Computed values

Q: What does r2SCAN+U give for Ca2FeClF6 in P4/mmm?
A: The largest atomic moment is 3.95 μB, the magnetisation is 0.00 T and the lead of parallel spins over the best other order is -138 meV per magnetic atom.

Task: estimate the DFT-LDA result for Ti2CN in R-3m.
Answer: volume 9 Å³/atom

Task: estimate the r2SCAN meta-GGA result for ZrNi4Cu in F-43m.
Answer: volume 12 Å³/atom

Task: estimate the r2SCAN meta-GGA result for Rb2Pd2Pt in C2/m.
Answer: density 4.95 g/cm³, energy above competing phases 55 meV/atom, cohesive energy 3.12 eV/atom and states at Fermi level 0.36 per eV per atom

Task: estimate the GGA-PBE result for Li5Cu2C12 in P-6m2.
Answer: formation energy 0.0 eV/atom

Task: estimate the r2SCAN+rVV10 result for TlSbO3 in P-31m.
Answer: formation energy -1.4 eV/atom

Task: estimate the GGA-PBEsol result for ThTc2Ru2B4 in P4_2.
Answer: formation energy -0.5 eV/atom

Q: What does r2SCAN+rVV10 give for KAu in Cmcm?
A: The volume is 31 Å³/atom.

Task: estimate the r2SCAN meta-GGA result for BaRhSn3 in I4mm.
Answer: density 7.44 g/cm³, energy above competing phases -22 meV/atom, cohesive energy 4.10 eV/atom and states at Fermi level 0.37 per eV per atom

Q: What does r2SCAN+U give for Magnéli phase V5O9 in P-1?
A: The magnetic moment is 0.5 μB/atom.

Experiment gives MgPo (NiAs type, P63/mmc) a density of 6.7 g/cm³ (calculated from lattice parameters).
Task: estimate the r2SCAN meta-GGA result for MgPo in P6_3mc.
Answer: density 5.25 g/cm³, energy above competing phases -402 meV/atom and cohesive energy 2.72 eV/atom

Q: What does GGA-PBEsol give for TaNbV2O10 in Pm (+2.4% biaxial strain in the (100) plane)?
A: The lowest optical phonon at the zone centre (negative if imaginary) is 30.48 cm⁻¹, the mean electronic relative permittivity is 5.840 and the long-wavelength refractive index (mean over directions) is 2.417.

Task: estimate the HSE06 hybrid DFT result for Na2Li2BaTe3 in P4mm.
Answer: theoretical band gap 2.4 eV

Task: estimate the GGA-PBEsol result for V3NbN4 in P4/mmm.
Answer: formation energy -1.1 eV/atom

Q: What does GGA-PBE give for SnGe4CSi14 in P1?
A: The hole mass (harmonic mean over directions) is 0.212 m_e, the shear modulus (Hill average) is 60.19 GPa, the Young's modulus (Hill average) is 145.6 GPa, the highest zone-centre vibration of the computed cell is 604.7 cm⁻¹, the energy of mixing from Ge2CSi7 and SnGe2Si7 in the P1 structure is 6.106 meV/atom and the Poisson's ratio (Hill average) is 0.210.

Task: estimate the r2SCAN+U result for Li5Mn3O8 in P2/m.
Answer: density 4.00 g/cm³ and energy above competing phases 43 meV/atom

Task: estimate the r2SCAN meta-GGA result for TaPdAl in P-62c.
Answer: magnetic moment 0.0 μB/atom

Q: What does r2SCAN meta-GGA give for LiMn4Zn4Ge4 in Imm2 (remark: the magnetic order is undecided)?
A: The largest atomic moment is 3.38 μB, the magnetisation is 0.00 T, the size of the spin polarisation at Fermi level is 0.0 % and the lead of parallel spins over the best other order is -2.2 meV per magnetic atom.

Q: What does r2SCAN meta-GGA give for Mg2Pd5Zn3 in P4/mmm?
A: The magnetic moment is 0.0 μB/atom.

Task: estimate the phonons alone in r2SCAN, at 300 K result for NaOs2P2 in I4/mmm.
Answer: mean free path of electrons at 300 K in r2SCAN 4.5 nm

Task: estimate the r2SCAN meta-GGA result for Li5AuN2 in P6/mmm.
Answer: quadrupole resonance frequency of ⁷Li 0.298 MHz and quadrupole coupling of ⁷Li 0.596 MHz

Measurements on unstrained PbTiO3 (P4mm) find an electronic permittivity of 7 (300 K). Measurements on unstrained PbTiO3 (tetragonal, P4mm) find a refractive index of 2.75 (at 589 nm).
Q: What does GGA-PBEsol give for tetragonal perovskite PbTiO3 (+1.6% biaxial strain in the (001) plane)?
A: The mean electronic relative permittivity is 7.476 and the long-wavelength refractive index (mean over directions) is 2.734.

Task: estimate the r2SCAN meta-GGA result for Sc3Ir4In in Im-3m.
Answer: volume 17 Å³/atom

Task: estimate the GGA-PBEsol result for Ti2Si2SbTe in P4mm.
Answer: resistivity at 300 K 23 μΩ cm

Q: What does GGA-PBE give for RuPtAgGa in F-43m?
A: The theoretical band gap is 0.0 eV.

Task: estimate the GGA-PBEsol result for Sr4Te3S in Pm-3m.
Answer: volume 34 Å³/atom

Q: What does GGA-PBEsol give for NbV in Pm-3m?
A: The density of states within about 0.2 eV of the Fermi level is 1.803 states/eV per atom, the mean Fermi velocity is 4.041 10⁵ m/s, the Drude plasma energy (mean over directions) is 8.457 eV and the resistivity times mean free path, ρλ (mean over directions) is 3.618 10⁻¹⁶ Ω m².

Q: What does r2SCAN meta-GGA give for RbK2Li(SO4)2 in P-3m1?
A: The electronic permittivity is 2.36, the lowest optical vibration is 70 cm⁻¹, the highest vibration at Γ, with the longitudinal shift is 1219 cm⁻¹ and the polar coupling factor 1/ε∞ − 1/ε0 is 0.345.

Q: What does PBE0@PBE give for the Cd2ZnS2Se(100) surface in I-4m2 (4.1 Å film)?
A: The theoretical band gap is 3.6 eV.

Q: What does r2SCAN meta-GGA give for stillwellite-type PbBPO5?
A: The formation energy is -2.3 eV/atom.

Task: estimate the r2SCAN+D4 result for Ag3SO4 in Fm-3m.
Answer: density 6.42 g/cm³ and energy above competing phases -40 meV/atom

In experiments on unstrained Ti2AlC (MAX phase, P63/mmc), the band gap is 0 eV (a metal, no gap).
Q: What does GGA-PBEsol give for Ti2AlC MAX phase (+1.5% biaxial strain in the (0001) plane)?
A: The theoretical band gap is 0.0 eV.